AgSbF$_{6}$ (space group Ia$\bar{3}$), H in an interstitial position by r2SCAN with HSE06 band edges -> unpaired electron number in the q = +1 state 0.00, unpaired electron number in the q = 0 state 1, unpaired electron number in the q = -1 state 0.00